DFT results

Q: What does r²SCAN give for Ti₂Cd [I4/mmm] ((001)-plane biaxial strain: +0.8%)?
A: The softest optical mode frequency at q = 0 (negative if unstable) is 104.3 cm-1.

Task: estimate the PET-OMAD-S (machine-learned potential) result for MgIn2GeN4 [I-4].
Answer: softest optical mode frequency at q = 0 (negative if unstable) 129.8 cm-1

Q: What does MACE-MPA-0 (machine-learned potential) give for Mo₃Ni [Pm-3m]?
A: The softest optical mode frequency at q = 0 (negative if unstable) is 119.5 cm-1.

Q: What does GGA-PBEsol give for B₂NP [P3m1] (pressure: 1.5 GPa)?
A: The softest optical mode frequency at q = 0 (negative if unstable) is 265.7 cm-1.